Simulation summary

| compound | space group | theory | remark | result |
|---|---|---|---|---|
| trigonal Ga4V2O9 (gallium vanadium oxide) | P-3c1 | r2SCAN+U | - | heat capacity at 50 K and constant volume 26 J/(mol K); heat capacity at 100 K and constant volume 94 J/(mol K); heat capacity at 200 K and constant volume 216 J/(mol K); heat capacity at 298 K and constant volume 280 J/(mol K); heat capacity at 600 K and constant volume 346 J/(mol K); heat capacity at 1000 K and constant volume 363 J/(mol K) |
| amorphous Ti17.4Nb13.7O68.9 | - | r2SCAN+rVV10 | a learned potential made the glass | vibrational contribution to the entropy at 300 K 2.19 k_B per atom; zero-point vibrational energy 73.4 meV atom⁻¹ |